DFT results

Task: estimate the DFT-r2SCAN result for In₂CuSbO₆ (R3).
Answer: bulk modulus B_0 130 GPa

Task: estimate the DFT-r2SCAN result for WCo3AlCu (I4/mmm) (remark: doubtful).
Answer: average volume per atom 11.9 Å³/atom

Q: What does DFT-HSE06 give for amorphous Ge37Si8Se55 (remark: a learned potential made the glass)?
A: The theoretical E_g (without band tails) is 2.074 eV.

Q: What does r2SCAN+U give for double perovskite MnNiLa₂O₆ (P2₁/c) (at 300 kelvin)?
A: The phonon frequency below which 50% of the heat is carried is 62 cm-1 and the phonon frequency below which 90% of the heat is carried is 233 cm-1.

Task: estimate the DFT-r2SCAN result for BN (F4̄3m) (remark: signs depend on the cell's orientation).
Answer: frequency-doubling coefficient d14 2.47 pm/V

Task: estimate the r2SCAN+rVV10 result for amorphous germanium-tellurium-selenium (40 at.% Ge, 36 at.% Te and 24 at.% Se) (remark: a learned potential made the glass).
Answer: specific heat capacity in the harmonic approximation at 100 K 0.199 J g⁻¹ K⁻¹, specific heat capacity in the harmonic approximation at 150 K 0.230 J g⁻¹ K⁻¹, specific heat capacity in the harmonic approximation at 200 K 0.244 J g⁻¹ K⁻¹, specific heat capacity in the harmonic approximation at 250 K 0.251 J g⁻¹ K⁻¹, specific heat capacity in the harmonic approximation at 300 K 0.255 J g⁻¹ K⁻¹ and specific heat capacity in the harmonic approximation at 400 K 0.260 J g⁻¹ K⁻¹

Task: estimate the r2SCAN+rVV10 result for U₂PaCs₂S₆ (C2/m).
Answer: electric field gradient V_zz at Cs -12.4 ×10²¹ V/m², (V_xx − V_yy)/V_zz at the Cs site 0.05, magnitude of the Cs quadrupole coupling constant 1.03 MHz and highest Cs NQR frequency 0.220 MHz

Task: estimate the r2SCAN with HSE06 band edges result for a nitrogen vacancy defect in Ti₃O₃N₂ (Cmcm) (remark: further charges may be stable).
Answer: emission linewidth at 300 K for hole capture by the +1 charge state 0.51 eV

Task: estimate the r2SCAN+rVV10 with HSE06 band edges result for substitutional cobalt on the tin site in Sn₂CdMgAs₄ (I4̄) (Wyckoff 2d, x = 0, y = 0.5, z = 0.75).
Answer: spectral width of the emission at T = 300 K (e⁻ capture, initial q = 0) 0.20 eV

Task: estimate the r2SCAN+rVV10 result for BaCaNI (R-3m).
Answer: ΔH_f -1.33 eV atom⁻¹

Task: estimate the DFT-r2SCAN result for Ni₂TbB₂C (I4/mmm).
Answer: real permittivity ε′ at 633 nm 2.9 and optical dielectric constant (imaginary part, 633 nm) 18

Task: estimate the DFT-HSE06 result for Ga₃PdLi₃O₈ (R3̄m).
Answer: theoretical E_g 3.65 eV